Compound & Space group & Functional & Remark & Result \\
\hline
MoS$_{3}$ & P2$_{1}$/m & r2SCAN+rVV10 & - & total magnetic moment 0.00 μB per formula unit \\
VRu$_{3}$ & Pm-3m & r2SCAN & - & total spin moment 0.00 μB/formula unit \\
W$_{3}$BC$_{4}$ & R3m & PBE & - & net magnetic moment 0.00 μB/formula unit \\
IrWSb$_{4}$C$_{6}$O$_{6}$F$_{26}$ & P1 & r2SCAN+rVV10 & the magnetic order is undecided & M$_{tot}$ per f.u. 1.00 μB \\
Ba2La2Zn13 & I4/mmm & r2SCAN+rVV10 & - & magnetic moment 0.00 μB per formula unit \\
NpO$_{2}$F$_{2}$ & R-3m & rVV10 & other calculations of this phase find no net moment & total magnetic moment 1.0 μB per formula unit \\
Tl$_{2}$Hg$_{3}$Se$_{3}$S & C2 & r2SCAN+rVV10 & - & total magnetic moment 0.00 μB per formula unit \\
NdIrGeSi & Cmcm & r2SCAN & 4f moments left out & total magnetic moment 0.00 μB per formula unit \\